Simulation summary

Task: estimate the DFT-r2SCAN result for rocksalt YAs.
Answer: PDOS(E_F) of yttrium 4d orbitals per eV per atom of Y 0.080, PDOS(E_F) of arsenic 4s orbitals per eV per atom of As 0.00 and PDOS(E_F) of arsenic 4p orbitals per eV per atom of As 0.068

Task: estimate the SevenNet-0 (machine-learned potential) result for Hf2GaPb3 (P-4m2, No. 115) (P = 3 GPa) (remark: without LO-TO splitting).
Answer: maximum zone-center phonon frequency (no LO-TO splitting) 168 cm-1

Task: estimate the DFT-PBEsol result for Cs2TeBr6 (I4/mmm, No. 139).
Answer: lowest optical phonon frequency at Γ (imaginary shown as negative) 28.62 cm-1

Q: What does r2SCAN+U shifted to the HSE06 gap give for Ca4Ni3CoSi8O24 (P2, No. 3)?
A: The threshold energy for direct absorption of 1 per micrometer is 5.25 eV, the calculated excess of the optical onset over the energy gap is 0.38 eV, the threshold energy for direct absorption of 10 per micrometer is 6.94 eV, the direct absorption coefficient at 589 nm is 0.00 per μm and the ideal PCE at 0.5 μm absorber thickness (direct transitions only) is 0.0 %.

Q: What does DFT-r2SCAN give for Ba2SrGa2Si2 (Immm, No. 71)?
A: The modulus of the strontium nuclear quadrupole coupling e²Qq/h is 13.6 MHz, the frequency of the uppermost Sr NQR line is 2.19 MHz, the principal component of the electric field gradient at the gallium site is 4.00 ×10²¹ V/m², the EFG asymmetry parameter η at the Ga site is 0.75, the modulus of the gallium nuclear quadrupole coupling e²Qq/h is 16.5 MHz and the frequency of the uppermost Ga NQR line is 9.02 MHz.

Q: What does r2SCAN+rVV10 give for RhSn2 (I4/mcm, No. 140)?
A: The formation enthalpy is -0.40 eV per atom.

Task: estimate the DFT-r2SCAN result for the NiPb (001) surface (P4/nmm, No. 129) (spin polarisation off).
Answer: work function 4.01 eV

Q: What does DFT-r2SCAN give for Bi2MgPdO6 (P21/c)?
A: The average on-site harmonic force constant for bismuth is 165 N/m, the average on-site harmonic force constant for magnesium is 143 N/m, the average on-site harmonic force constant for palladium is 592 N/m and the average on-site harmonic force constant for oxygen is 164 N/m.

Task: estimate the r2SCAN+SOC result for Ag5AuIn2 (I4/mmm).
Answer: formation enthalpy -0.07 eV per atom

Task: estimate the r2SCAN+U result for Ba3CrU2O9 (Cm, No. 8).
Answer: principal component of the electric field gradient at the chromium site 0.089 ×10²¹ V/m², EFG asymmetry parameter η at the Cr site 0.95, modulus of the chromium nuclear quadrupole coupling e²Qq/h 0.324 MHz and frequency of the uppermost Cr NQR line 0.184 MHz

Q: What does r2SCAN+U give for Fe2Cr3O12 (P-1, No. 2)?
A: The G is 33 GPa and the E is 84 GPa.

Q: What does DFT-r2SCAN give for Ce2BeSiC (P21/m)?
A: The atomic volume is 19.4 A^3/atom.

Q: What does DFT-r2SCAN give for Lu2BeO4 (I4/mmm, No. 139)?
A: The calculated density is 9.17 g/cm3, the energy above the convex hull of competing phases is 380 meV/atom and the E_coh per atom is 6.63 eV per atom.

Q: What does r2SCAN shifted to the HSE06 gap give for CaSc2PaS6 (R3, No. 146)?
A: The refractive index in the long-wavelength limit is 2.40, the electronic contribution to the dielectric constant is 5.75, the n(589 nm) is 2.97, the static electronic birefringence is 0.004, the birefringence (λ = 589 nm) is 0.177 and the threshold energy for direct absorption of 1 per micrometer is 2.12 eV.

Task: estimate the DFT-r2SCAN result for Sc4HfCo5 (P4/mmm) (remark: metallic, and in good metals electrons carry most of the heat).
Answer: Pugh ratio (K/G) 1.58, longitudinal wave speed c_L 5.41 km s⁻¹, shear-wave speed c_s 3.17 km s⁻¹, Debye sound velocity v_D 3.51 km s⁻¹, Debye temperature 419 K and lower limit of lattice thermal conductivity 1.0 W/mK

Q: What does r2SCAN+rVV10 give for Na3TlAt4 (Cmmm, No. 65)?
A: The atomic volume is 38.1 A^3/atom.